Calculated properties

La₂Ta₃O₈S₂ (space group Pnnm), point defect V_S, site 4g at 0.02 0.13 0, in the growth that favours it most by r²SCAN with HSE06 band edges (remark: further charges may be stable) => formation energy with Fermi level in mid gap 1.75 eV
monazite-type LaAsO4 (space group P21/c) by r²SCAN => rms displacement along one axis at 0 K (La) 0.034 Å, rms displacement along one axis at 0 K (As) 0.035 Å, rms displacement along one axis at 0 K (O) 0.061 Å
FrPd2S3 (space group R-3m) by r²SCAN+rVV10 => field gradient Vzz (Fr) -16.9 ×10²¹ V/m², field gradient's asymmetry (Fr) 0.00, field gradient Vzz (S) -4.09 ×10²¹ V/m², field gradient's asymmetry (S) 0.76, quadrupole coupling size (S) 6.86 MHz, highest NQR line (S) 3.75 MHz
Pd₆VSe₂S₆ (space group R3) by r²SCAN (remark: the magnetic order is undecided) => net magnetic moment 0.07 μB per atom